Computed values

Hf2TiNi4As4 (#6); DFT-r2SCAN; electrons per atom (filled shells, Hf 5d) 3.2; band centre from the Fermi level (filled shells, Hf 5d) -3.37 eV; electrons per atom (filled shells, Ti 3d) 2.9; band centre from the Fermi level (filled shells, Ti 3d) -2.36 eV; electrons per atom (filled shells, Ni 3d) 8.9; band centre from the Fermi level (filled shells, Ni 3d) -2.35 eV
C7H7NO6Sr (P-1); r²SCAN+rVV10; electrons per atom (filled shells, C 2p) 2.5; band centre from the valence band top (filled shells, C 2p) -4.80 eV; electrons per atom (filled shells, O 2p) 4.9; band centre from the valence band top (filled shells, O 2p) -2.85 eV; electrons per atom (filled shells, N 2p) 3.7; band centre from the valence band top (filled shells, N 2p) -3.26 eV
TlUWO6 (#74); r²SCAN+U; electrons per atom (filled shells, U 5f) 2.5; band centre from the valence band top (filled shells, U 5f) -1.52 eV; electrons per atom (filled shells, W 5d) 2.9; band centre from the valence band top (filled shells, W 5d) -5.08 eV; electrons per atom (filled shells, O 2p) 4.7; band centre from the valence band top (filled shells, O 2p) -3.10 eV
La4PdGe2 (I-42d); DFT-r2SCAN; electrons per atom (filled shells, Ge 4s) 1.4; band centre from the Fermi level (filled shells, Ge 4s) -7.79 eV; electrons per atom (filled shells, Ge 4p) 3.0; band centre from the Fermi level (filled shells, Ge 4p) -1.57 eV
Fr2LiAmI6 (Fm-3m); r²SCAN+rVV10; electrons per atom (filled shells, Am 6d) 2.1; electrons per atom (filled shells, Am 5f) 6.4; band centre from the valence band top (filled shells, Am 5f) -0.92 eV; electrons per atom (filled shells, I 5p) 5.4; band centre from the valence band top (filled shells, I 5p) -1.60 eV
PdIn6Ga2O8 (#225); DFT-r2SCAN; electrons per atom (filled shells, Ga 4s) 0.5; band centre from the valence band top (filled shells, Ga 4s) -6.76 eV; electrons per atom (filled shells, Ga 4p) 0.8; band centre from the valence band top (filled shells, Ga 4p) -4.64 eV; electrons per atom (filled shells, O 2p) 4.9; band centre from the valence band top (filled shells, O 2p) -3.76 eV
Pa4AmO10 (R-3m); DFT-r2SCAN; electrons per atom (filled shells, Am 5f) 6.4; band centre from the Fermi level (filled shells, Am 5f) -1.21 eV; electrons per atom (filled shells, O 2p) 4.6; band centre from the Fermi level (filled shells, O 2p) -5.89 eV
Y2Pd4InSi3 (#115); DFT-r2SCAN; electrons per atom (filled shells, Y 4d) 2.0; band centre from the Fermi level (filled shells, Y 4d) -2.48 eV; electrons per atom (filled shells, Pd 4d) 9.2; band centre from the Fermi level (filled shells, Pd 4d) -3.93 eV; electrons per atom (filled shells, In 5s) 1.1; band centre from the Fermi level (filled shells, In 5s) -6.38 eV
Rb4PaU3S12 (#229); r²SCAN+rVV10; electrons per atom (filled shells, U 5f) 2.9; band centre from the valence band top (filled shells, U 5f) -1.07 eV; electrons per atom (filled shells, S 3p) 4.5; band centre from the valence band top (filled shells, S 3p) -2.03 eV
Hf2Zr3In (Pmc21); DFT-r2SCAN; electrons per atom (filled shells, Hf 5d) 2.9; band centre from the Fermi level (filled shells, Hf 5d) -1.65 eV; electrons per atom (filled shells, Zr 4d) 3.1; band centre from the Fermi level (filled shells, Zr 4d) -1.57 eV; electrons per atom (filled shells, In 5s) 1.1; band centre from the Fermi level (filled shells, In 5s) -6.15 eV
BaGeSi (#198); DFT-r2SCAN; electrons per atom (filled shells, Si 3p) 3.2; band centre from the valence band top (filled shells, Si 3p) -3.13 eV
FeSO3 (#62); r²SCAN+U; electrons per atom (filled shells, Fe 3d) 6.2; band centre from the valence band top (filled shells, Fe 3d) -3.36 eV; electrons per atom (filled shells, S 3p) 2.1; band centre from the valence band top (filled shells, S 3p) -6.03 eV; electrons per atom (filled shells, O 2p) 5.0; band centre from the valence band top (filled shells, O 2p) -4.61 eV
G-phase Mg6Ni16Si7; DFT-r2SCAN; electrons per atom (filled shells, Ni 3d) 9.0; band centre from the Fermi level (filled shells, Ni 3d) -2.19 eV; electrons per atom (filled shells, Si 3p) 3.4; band centre from the Fermi level (filled shells, Si 3p) -4.50 eV
BaPd2SnBi (P21/m); r²SCAN+rVV10; electrons per atom (filled shells, Ba 5p) 6.0; band centre from the Fermi level (filled shells, Ba 5p) -13.67 eV; electrons per atom (filled shells, Pd 4d) 9.4; band centre from the Fermi level (filled shells, Pd 4d) -3.08 eV; electrons per atom (filled shells, Sn 5s) 1.5; band centre from the Fermi level (filled shells, Sn 5s) -7.54 eV
rhombohedral C60 polymer (C); r²SCAN+rVV10; electrons per atom (filled shells, C 2p) 2.9; band centre from the valence band top (filled shells, C 2p) -6.47 eV
Cs2RbCrCl6 (#225); r²SCAN+U+rVV10; electrons per atom (filled shells, Cs 5p) 6.0; band centre from the valence band top (filled shells, Cs 5p) -6.19 eV; electrons per atom (filled shells, Rb 4p) 6.0; band centre from the valence band top (filled shells, Rb 4p) -8.58 eV; electrons per atom (filled shells, Cr 3d) 4.4; band centre from the valence band top (filled shells, Cr 3d) -1.67 eV